Simulation summary

r²SCAN+rVV10 predicts that rhombohedral CuPt3O8 (R-3m) (at 600 K) has a frequency below which heat is carried in 100 nm grains (50%) of 87 cm-1 and a frequency below which heat is carried in 100 nm grains (90%) of 226 cm-1.